Calculated properties

Task: estimate the r²SCAN result for Al5CoGd (P4/mmm).
Answer: calculated electronic band gap 0.00 eV

Q: What does r²SCAN give for NbLi2K3F9 (P-3m1)?
A: The Curie-Weiss temperature θ_CW is -0.54 K.

Task: estimate the r²SCAN result for Co migration by the interstitial mechanism in ZnS (F-43m) (zinc-blende, charge +1, unpaired electrons: 2).
Answer: ΔE_m for 3D migration 0.59 eV

Q: What does r²SCAN give for Ni3Y2 (Cmce)?
A: The mean Bader effective charge Q_B of Y is 1.50 e and the mean Bader effective charge Q_B of Ni is -1.00 e.

Task: estimate the r²SCAN+rVV10 result for GaIn2F5 (C2/c).
Answer: bandgap pressure coefficient α_P -212 meV/GPa, calculated derivative of the band gap with respect to ln V 4.25 eV, calculated hydrostatic deformation potential of the lowest direct gap (dE/d ln V) 3.03 eV and bulk modulus 20.0 GPa

Q: What does MACE-MPA-0 (machine-learned potential) give for CdZnZr4C (P-1)?
A: The Voigt–Reuss–Hill shear modulus is 42.68 GPa, the Young's modulus (Voigt–Reuss–Hill average) is 111.4 GPa, the Hill-averaged Poisson ratio is 0.306, the longitudinal acoustic velocity (polycrystalline average) is 4.706 km s⁻¹, the aggregate shear-wave velocity V_S is 2.490 km s⁻¹ and the Debye temperature (elastic) is 309.9 K.

Task: estimate the GGA-PBEsol result for Sn2GeSeTe2 (P3m1) (biaxially strained by -2% in the (0001) plane).
Answer: energy difference ΔE with respect to the unstrained lattice 5.658 meV atom⁻¹ and avg. in-plane stress (+ = tension) -1.618 GPa

Q: What does r²SCAN give for NiPt3 (Pmmm)?
A: The abs(m_spin) on Ni (SOC) is 0.99 μ_B, the abs(m_spin) on Pt (SOC) is 0.33 μ_B and the net spin moment μ_S from a spin-orbit calculation is 1.88 μB per formula unit.